DFT results

compound & symmetry & method & theoretical energy band gap [eV] \\
\hline
K$_2$ZrI$_4$Cl$_2$ & #12 & HSE & 2.62 \\